Calculated properties

crystal & symmetry & system & method & remark & result \\
\hline
crystalline Hf3Mo on amorphous Al2O3 with 7 O/nm² between them & - & - & r2SCAN with HSE06 band edges & a learned potential made the glass; doubtful & hole injection barrier 4.904 eV \\
ZrPtIn$_5$ & P4/mmm & - & r2SCAN & - & average Bader volume of Zr 17.6 Å³; average Bader volume of Pt 24.3 Å³; average Bader volume of In 22.7 Å³ \\
ZnSbF$_5$ & P2$_1$/c & - & r2SCAN & - & shortest Zn–F distance 1.97 angstrom; shortest Sb–F distance 2.00 angstrom \\
Mn$_4$CoRu & Cmmm & - & r2SCAN & - & 3d-projected local density of states at the Fermi level per eV per manganese atom 0.30; 3d-projected local density of states at the Fermi level per eV per cobalt atom 0.57; 4d-projected local density of states at the Fermi level per eV per ruthenium atom 0.81 \\
Cr2Pt9Cu & I4/mmm & I4/mmm order with 56% unlike pairs & MACE-MPA-0 (machine-learned potential) & - & volume 15 Å³ per atom \\
DyLuZn$_2$Ga$_2$ & P3m1 & - & r2SCAN & - & density ρ 8.75 g/cm3; signed distance to the hull of all other phases (positive above) -1 meV atom⁻¹; density of states at the Fermi energy 0.12 per eV per atom \\
Sn$_2$PTe & R$\bar{3}$m & - & r2SCAN+rVV10 & - & centroid of the occupied Te 5s PDOS (E$_F$ = 0) -11.43 eV; Te 5p PDOS per atom integrated over occupied states 4.2; centroid of the occupied Te 5p PDOS (E$_F$ = 0) -3.03 eV \\
AgCu$_2$AsTe$_4$ & I$\bar{4}$ & - & HSE06 & - & theoretical energy gap 0.0 eV \\
LuCuS$_2$ & P3m1 & - & r2SCAN shifted to the HSE06 gap & - & zero-frequency electronic refractive index 2.66; optical dielectric constant 7.07; optical constant n at 589 nm 2.87; birefringence in the long-wavelength limit 0.003; birefringence Δn at 589 nm 0.001; threshold energy for direct absorption of 1 per micrometer 3.16 eV \\
Pt$_2$SnBi$_3$ & Pm & - & r2SCAN+rVV10 & - & Bi 6s PDOS per atom integrated over occupied states 1.8; centroid of the occupied Bi 6s PDOS (E$_F$ = 0) -11.11 eV; Bi 6p PDOS per atom integrated over occupied states 3.1; centroid of the occupied Bi 6p PDOS (E$_F$ = 0) -3.14 eV \\
La$_3$YO & Pm$\bar{3}$m & - & r2SCAN+rVV10 & metallic, and in good metals electrons carry most of the heat & electronic thermal conductivity at 300 K from the Wiedemann–Franz law (r2SCAN) 20 W/(m·K); K/G 1.83; longitudinal sound velocity 3.88 km s⁻¹; shear-wave speed c$_s$ 2.18 km s⁻¹; average sound velocity 2.43 km s⁻¹; T$_{Debye}$ 240 K; minimal lattice thermal conductivity (k$_{min}$) 0.50 W/(m·K) \\
Na$_2$Cu$_7$O$_2$(SeO$_3$)$_4$Cl$_4$ & P$\bar{1}$ & - & r2SCAN shifted to the HSE06 gap & - & threshold energy for direct absorption of 1 per micrometer 3.21 eV; theoretical absorption onset energy minus bandgap 0.02 eV; threshold energy for direct absorption of 10 per micrometer 3.27 eV; coefficient of direct absorption for 589 nm light 0.00 per μm; theoretical maximum power conversion efficiency of a 0.5 μm thick solar cell from direct absorption 2.7 % \\
AgInGeSe4 & I-4 & holes & r2SCAN + spin-orbit coupling & - & S at carrier concentration 1e+18 cm⁻³ and T = 600 K 707 uV/K; S at carrier concentration 1e+19 cm⁻³ and T = 600 K 509 uV/K; S at carrier concentration 1e+20 cm⁻³ and T = 600 K 316 uV/K; S at carrier concentration 1e+21 cm⁻³ and T = 600 K 148 uV/K \\
rhombohedral TiNb$_3$O$_6$ (10$\bar{1}$1) grown on tetragonal Ba$_3$SiO$_5$ (112) & - & - & r2SCAN+rVV10 with HSE06 band edges & - & valence band offset of TiNb$_3$O$_6$ with respect to Ba$_3$SiO$_5$ 1.53 eV; conduction band offset of TiNb$_3$O$_6$ with respect to Ba$_3$SiO$_5$ -2.06 eV \\
YbCdGe & P-62m & - & r2SCAN & - & ω$_p$ 1.02 eV; r.m.s. Fermi speed 2.66 ×10⁵ m/s; electrical resistivity times electron MFP 140 ×10⁻¹⁶ Ω m²; lowest Drude plasma frequency 0.80 eV; maximum plasma frequency 1.36 eV; product of bulk resistivity and mean free path (ρ$_{0λ}$) along the optimal axis 82.7 ×10⁻¹⁶ Ω m² \\
Sc4GeAs2S & P2/m & - & r2SCAN & - & absorption cross section per particle volume (C$_{abs}$/V) for a small sphere immersed in water, 400 to 700 nm 14 μm²/μm³; absorption cross section per particle volume (C$_{abs}$/V) for a small sphere immersed in water, 700 to 1350 nm 6.5 μm²/μm³ \\
ordered Rb$_{0.5}$Na$_{0.5}$AsO$_3$ & C2/c & - & r2SCAN shifted to the HSE06 gap & - & threshold energy for direct absorption of 1 per micrometer 5.49 eV; theoretical absorption onset energy minus bandgap 0.51 eV; threshold energy for direct absorption of 10 per micrometer 6.17 eV; coefficient of direct absorption for 589 nm light 0.00 per μm; theoretical maximum power conversion efficiency of a 0.5 μm thick solar cell from direct absorption 0.0 % \\
sodium thiocyanate (NaSCN) & Pnma & - & r2SCAN+rVV10 & - & modulus of elasticity in shear 8 GPa; Young's modulus 22 GPa \\
Tl3Ca2USe6 & C2/m & at 300 K & r2SCAN+rVV10 & - & phonon frequency at which cumulative κ$_{lat}$ reaches 50% of the total 22 cm^-1; phonon frequency at which cumulative κ$_{lat}$ reaches 90% of the total 98 cm^-1 \\
rhombohedral KLaO$_2$ (0001) deposited on tetragonal HfO$_2$ (101) & - & - & r2SCAN+rVV10 & - & ideal work of separation (W$_{sep}$) 0.27 J m⁻²; d$_{min}$ (film–substrate) 3.14 angstrom; interface dipole barrier -0.81 eV \\
Ba3Ge2Sb2 & Immm & - & r2SCAN+rVV10 & - & theoretical E$_{gap}$ with SO coupling 0.00 eV \\
K2MoCl6 & C2/m & - & r2SCAN+U+rVV10 & - & K 3p PDOS per atom integrated over occupied states 6.0; occupied K 3p band center relative to the valence band maximum -12.00 eV; Mo 4d PDOS per atom integrated over occupied states 4.4; Cl 3p PDOS per atom integrated over occupied states 5.5; occupied Cl 3p band center relative to the valence band maximum -2.08 eV \\
Ta$_2$V$_{0.25}$Cr$_{0.75}$O$_6$ & P4$_2$/mnm & substitutionally disordered alloy & r2SCAN+U & - & average magnitude of the local Cr spin moment (atomic spheres) 3.07 Bohr magnetons; average magnitude of the local V spin moment (atomic spheres) 2.14 Bohr magnetons \\
dolomite-type SrSn(BO3)2 & R-3 & - & r2SCAN & - & O 2p PDOS per atom integrated over occupied states 5.0; occupied O 2p band center relative to the valence band maximum -2.46 eV \\